DFT results

crystal, space group, functional, result
PbB2ZrS3O3, P1, r2SCAN, conventional cell volume 173.2 Å³; number of formula units Z 1
SrAg3Se3, "R-3, #148", r2SCAN+rVV10, cell volume V (hexagonal axes) 1050 Å³; number of formula units Z 6; volume per atom 24.99 Å³
ScPdZnAl, "F-43m, #216", PW91, unit cell volume 260.2 Å³; number of formula units Z 4; volume per atom 16.26 Å³
MnFe2O4, P-3m1, r2SCAN+U+rVV10, cell volume (7 atoms) 79.52 Å³
Zr3Ni, Pm-3n, OFR2, conventional cell volume 152.9 Å³; number of atoms in the cell 8
Cs3F2I, "P-3m1, #164", HSE06, unit-cell volume (Z = 1) 215.8 Å³
Zr2PtCo3Ge4, "P-4m2, #115", r2SCAN, unit cell volume 150.0 Å³; number of formula units Z 1; volume per atom 15.00 Å³
B6O, R-3m, PET-MAD-S 1.6 (machine-learned potential), unit cell volume (hexagonal axes) 305.1 Å³; number of formula units Z 6
Zr2MoN2, "P4/nmm, #129", r2SCAN, unit cell volume 257.0 Å³; number of formula units Z 4
ZnCdSe2, "Pmc2_1, #26", PBEsol, cell volume 200.8 Å³; number of formula units Z 2
rutile VO2, P42/mnm, MACE-MPA-0 (machine-learned potential), unit cell volume 62.05 Å³; number of formula units Z 2
Gd2ONH, "P3m1, #156", r2SCAN, unit cell volume 69.20 Å³; number of formula units Z 1